{"formula": "K₂LiNbS₄", "sg": "P-1", "xc": "r2SCAN+rVV10", "nearest neighbours (Nb–S) [Å]": 2.26, "nearest neighbours (Li–S) [Å]": 2.36, "nearest neighbours (K–S) [Å]": 3.14}
{"formula": "AuGa₂Pd", "sg": "P2₁/m", "xc": "r2SCAN", "permittivity at 633 nm (ε1)": -12, "permittivity at 633 nm (ε2)": 29}
{"formula": "Ba2Ag5Sn3", "sg": "Ibam", "xc": "r2SCAN", "resistivity times mean free path along worst axis [×10⁻¹⁶ Ω m²]": 34.7}
{"formula": "Cs₃DyS₆Tb₂", "sg": "C2/m", "case": "substitutional F impurity at the S site, on the 4i (0.23, 0, 0.68) site", "xc": "r2SCAN+rVV10 with HSE06 band edges", "remark": "4f levels left out", "transition level above valence band (+1/0) [eV]": 2.95, "transition level below conduction band (+1/0) [eV]": 0.05}
{"formula": "wurtz-kesterite Ag₂CdS₄Sn", "xc": "r2SCAN and r2SCAN+rVV10", "largest Pockels coefficient [pm/V]": 4.56, "largest n3r [pm/V]": 79.6, "largest n3r over the permittivity along the field [pm/V]": 8.37}
{"formula": "A15 Nb3Pb", "sg": "Pm-3n", "xc": "vdW-DF-cx", "net magnetic moment [μB/atom]": 0.0}
{"formula": "CsH₂Na", "sg": "P4/nmm", "xc": "r2SCAN", "mean Bader charge (Cs) [e]": 0.76, "mean Bader charge (Na) [e]": 0.82, "mean Bader charge (H) [e]": -0.79}
{"formula": "FO₄Sb₃", "sg": "Cc", "xc": "r2SCAN+rVV10", "remark": "elastically unstable", "density [g/cm³]": 5.49}